C13H12BrCl2NO5 [P-1, no. 2] by r²SCAN+rVV10 → E above hull 354 meV atom⁻¹, atomization energy per atom 4.71 eV/atom, calculated density 1.87 g/cm^3